First-principles data

InSc2N3 (Immm), +2% uniaxial strain parallel to [100] / r2SCANh / calculated direct band gap 2.760 eV
Nb2Co2GaSb (I-42d) / sX-LDA / calculated direct band gap 0.504 eV
CaAg2GeS4 (I222), -0.75% uniaxial strain along [100] / AM05 / calculated direct band gap 0.345 eV
SrO2 (Cmcm), uniaxial strain ∥ [001]: +2.25%, transverse dimensions constant / r2SCAN+D3(BJ) / calculated direct band gap 3.386 eV